Simulation summary

We ran r²SCAN on As1 Ge5 La8 (space group I-4) and found that its states at the Fermi level per eV per atom of its element (La 5d) is 1.17, its states at the Fermi level per eV per atom of its element (La 4f) is 0.085, its states at the Fermi level per eV per atom of its element (Ge 4s) is 0.010, its states at the Fermi level per eV per atom of its element (Ge 4p) is 0.11, its states at the Fermi level per eV per atom of its element (As 4s) is 0.010 and its states at the Fermi level per eV per atom of its element (As 4p) is 0.064.
We ran r²SCAN on intermetallic Ca3MgIn2 (space group P4/mmm) and found that its states at the Fermi level per eV per atom of its element (Ca 3d) is 0.46, its states at the Fermi level per eV per atom of its element (In 5s) is 0.032 and its states at the Fermi level per eV per atom of its element (In 5p) is 0.60.
We ran r²SCAN on calcium iron carbide (Ca2Fe2C3) (space group C2/m) and found that its states at the Fermi level per eV per atom of its element (Ca 3d) is 0.17, its states at the Fermi level per eV per atom of its element (Fe 3d) is 0.61 and its states at the Fermi level per eV per atom of its element (C 2p) is 0.16.
We ran r²SCAN on yttrium bismuth fluoride (YBi2F11) (space group Ibam) and found that its states at the Fermi level per eV per atom of its element (Y 4d) is 0.025, its states at the Fermi level per eV per atom of its element (Bi 6s) is 0.15, its states at the Fermi level per eV per atom of its element (Bi 6p) is 0.009 and its states at the Fermi level per eV per atom of its element (F 2p) is 0.046.
We ran r²SCAN on titanium aluminum nitride (Ti2AlN) (space group R-3m) and found that its states at the Fermi level per eV per atom of its element (Ti 3d) is 0.75, its states at the Fermi level per eV per atom of its element (Al 3p) is 0.13 and its states at the Fermi level per eV per atom of its element (N 2p) is 0.042.
When intermetallic Pd3Bi2 (space group Ibam) is calculated with r²SCAN, the states at the Fermi level per eV per atom of its element (Pd 4d) is 0.20, the states at the Fermi level per eV per atom of its element (Bi 6s) is 0.035 and the states at the Fermi level per eV per atom of its element (Bi 6p) is 0.44.
When lanthanum copper silicide (LaCu4Si2) (space group Cmmm) is calculated with r²SCAN, the states at the Fermi level per eV per atom of its element (La 5d) is 0.49, the states at the Fermi level per eV per atom of its element (La 4f) is 0.078, the states at the Fermi level per eV per atom of its element (Cu 3d) is 0.091 and the states at the Fermi level per eV per atom of its element (Si 3p) is 0.28.
We ran r²SCAN on SrIrZn (space group Imma) and found that its states at the Fermi level per eV per atom of its element (Sr 4d) is 0.41, its states at the Fermi level per eV per atom of its element (Ir 5d) is 0.74 and its states at the Fermi level per eV per atom of its element (Zn 3d) is 0.014.